| crystal | space group | method | E_CBM − E_pin for n-type doping [eV] | E_F − E_V at the p-type doping limit [eV] |
|---|---|---|---|---|
| Cu2CdSnTe3Se | Cm | the study of doping limits (r2SCAN, against HSE06's band edges) | 0.10 | 0.02 |